DFT results

lanthanum ruthenium rhodium arsenide La2RuRh3As4 (space group P-4m2), (100) surface, LaRh2As2 termination above LaRuRhAs2; DFT (r2SCAN); work function φ 4.0 eV
BaAs2O6 (space group C2/c); DFT (r2SCAN); band center of the strongest IR absorption 547 cm^-1; band strength A of the most intense IR absorption 706 km/mol; combined IR intensity of all vibrational modes 4932 km/mol; highest polar LO phonon frequency 957 cm^-1
barium calcium tin oxide BaCaSnO4 (space group Cmcm), cell parameters taken from BaSrSnO4; SCAN0; calculated VBM–CBM gap 5.2 eV
P63/mmc Ho(0001) on P63mc AlN(0001)B, fit 2; r²SCAN+rVV10; shortest nearest-neighbor distance across the interface 2.26 Å
CsBa(CO3)2 (space group C2/c); hybrid DFT (HSE06); calculated energy gap for one spin direction 7.11 eV
inverse trirutile V2WO6; r²SCAN+U; first-order pressure coefficient of the electronic gap -10.7 meV/GPa; calculated derivative of the band gap with respect to ln V 2.44 eV; calculated volume deformation potential of the minimum direct band gap 2.44 eV; d ln μ/d ln V of the magnetic moment μ 0.29; hydrostatic bulk modulus 227 GPa
potassium silver selenide KAgSe (space group P4/nmm), neutral Ag-site vacancy (V_Ag); r²SCAN+rVV10; ΔM_tot per vacancy 0.00 Bohr magnetons
barium strontium chromium oxide BaSrCrO4 (space group P2_1/m); r²SCAN+U; me* at 7° from [101] 1.3 m_e; me* at 19° from [10−1] 1.9 m_e; electron effective mass along [010] 4.3 m_e
intermetallic DyZn5 (10-11) surface (space group P6/mmm), a half-occupied layer of Zn termination above Zn and DyZn2; DFT (r2SCAN); E_surf 1.4 J m-2
calcium silver chromium fluoride CaAgCrF6 (space group P-31c); r²SCAN+U; distance between the nearest chromium and fluorine atoms 1.92 Å; distance between the nearest calcium and fluorine atoms 2.27 Å; distance between the nearest silver and fluorine atoms 2.46 Å
Cs2CaCuBr5 (space group Cmc21); r²SCAN+rVV10; electron density-of-states effective mass 0.38 m_e; effective conduction band density of states (300 K) 6e+18 per cm³; energy separation to the next conduction band 0.37 eV; valence-band hole effective mass 3.3 m_e; density of states effective mass of holes 5.6 m_e; effective valence band density of states (300 K) 3.4e+20 per cm³
scandium silver nitride Sc3AgN (space group P4/mbm); DFT (r2SCAN); site-resolved magnetic moment (Ag) 0.06 Bohr magnetons
HfTeS (space group C2/m); DFT (PBEsol); density 7.21 g/cm^3; decomposition energy ΔEd (compound minus competing phases) 3 meV per atom; DOS at EF 0.14 per eV per atom
lithium zinc nitride LiZnN (space group F-43m); r²SCAN+SOC (remark: The undoped crystal's own electrons and holes change the coefficient by 10 μV/K or more up to 10¹⁸ per cm³ at 900 K, and the second set's often at heavier doping and lower temperature too. Those values hang on the gap, and on giving electrons and holes the same relaxation time. r2SCAN usually makes a gap too narrow. HSE06 gives these bands a gap of 1.90 eV); Seebeck coefficient at zero doping and 600 K with 1/τ(E) ∝ DOS(E) -841 μV K⁻¹; Seebeck coefficient at zero doping and 900 K with 1/τ(E) ∝ DOS(E) -548 μV K⁻¹
NaMgCoH6 (space group F-43m); DFT (r2SCAN); electron density-of-states effective mass 1.4 m_e; effective conduction band density of states (300 K) 4.2e+19 per cm³; energy separation to the next conduction band 2.59 eV; valence-band hole effective mass 17 m_e; splitting of the top two valence bands 0.00 eV
LuBiRu2O7 (space group Fd-3m), randomly substituted solid solution; DFT (r2SCAN); average sphere-integrated spin moment magnitude per Ru atom 1.05 Bohr magnetons
silver gallium aluminum selenide Ag2GaAlSe4 (space group I-4), temp. 300 K; r²SCAN+rVV10; lattice contribution to the thermal conductivity along a within one grain of size 100 nm 0.62 W/(m K); phonon thermal conductivity in the b direction inside one 100 nm grain 0.62 W/(m K); c-axis lattice thermal conductivity of a single 100 nm grain 0.52 W/(m K)
K2Mg3Cl8 (space group C2/m); r²SCAN+rVV10; vibrational free energy at 50 K 32 meV per atom; vibrational free energy at 100 K 28 meV per atom; vibrational free energy at 200 K 9 meV per atom; vibrational free energy at 298 K -20 meV per atom; vibrational free energy at 600 K -154 meV per atom; vibrational free energy at 1000 K -390 meV per atom
Sr2AgAl7 (space group P4mm); DFT (r2SCAN) (remark: metallic, and in good metals electrons carry most of the heat); B/G ratio 1.51; speed of longitudinal sound waves 5.71 km/s; speed of sound (transverse waves) 3.39 km/s; vm 3.75 km/s; TD 400 K; minimum phonon thermal conductivity 0.89 W/(m K)
Cd3BeS4 (space group I-42m), (102) surface; HSE06, as a correction to r²SCAN+rVV10; surface IP (HSE06) 6.72 eV; surface hybrid-functional (HSE06) electron affinity at the most stable facet 3.90 eV
intermetallic AuPd4 (space group I4/mmm); EAM (force field); G_VRH 42.94 GPa; Hill-averaged Young's modulus 119.6 GPa; C11 255.7 GPa; C12 131.3 GPa; C13 169.7 GPa; C33 217.6 GPa
In2GaTe2S (space group P4mm); rev-vdW-DF2; mean density of states in a window of roughly ±0.2 eV centred on EF 0.372 states/eV per atom
Ga2PSb (space group I-42d), Ge atom occupying a P lattice site (Ge_P), substituted fraction x = 1/10; DFT (LDA) (remark: doubtful: it includes the strain energy of another functional's geometry); ΔE_sub 1.1 eV
intermetallic Ta3Pd2 (space group I4/mmm), under biaxial strain of +1% in the (001) plane; EAM (force field); cell volume per atom 17 Å3/atom
Rb2SnZn2Te4 (space group C2/m), (010) surface, 6.7 Å film; DFT (r2SCAN); E_vac − E_VBM 3.3 eV
rutile (TiO2), Br atom occupying an O lattice site (Br_O), dopant: Br, 12.5%; DFT (PBEsol) (remark: doubtful); net spin magnetic moment per cell 0.175 Bohr magnetons; maximum site-projected spin moment 0.054 Bohr magnetons
thallium protactinium selenide Tl2Pa2Se5 (space group Cmce); r²SCAN+rVV10 shifted to the HSE06 gap; a-axis refractive index at 589 nm 3.14; refractive index n along [010] at λ = 589 nm 3.12; n (E ∥ c, λ = 589 nm) 3.09
Ti4Fe3Ir (space group P4/mmm); DFT (r2SCAN) (remark: doubtful); net magnetic moment μ 0.1 μ_B/atom
intermetallic NbCo8 (space group I4/mmm); DFT (r2SCAN); cell volume per atom 11 Å3/atom
Al2CS (space group P-4m2), B atom occupying a C lattice site (B_C); hybrid DFT (HSE06); donor level (+/0) above Ev 0.46 eV; donor level (+/0) below Ec 0.72 eV
Al5PSb4 (space group I-4); EV93; orientationally averaged effective hole mass (harmonic average) 0.247 m_e
Sn4Cd2SeTe5 (space group P3m1); DFT (PBEsol); lowest zone-center optical phonon frequency (negative if imaginary) 21.26 cm^-1